Simulation summary

Q: What does DFT (r2SCAN) give for ErZn₁₂ (I4/mmm, no. 139)?
A: The critical temperature T_c (Coulomb pseudopotential μ* = 0.10, 4f moments excluded) is 0.00 K and the critical temperature T_c (Coulomb pseudopotential μ* = 0.16, 4f moments excluded) is 0.00 K.